* TiTaC$_{2}$ (P4/mmm): PBE unit-cell volume 43.11 Å³, number of atoms in the cell 4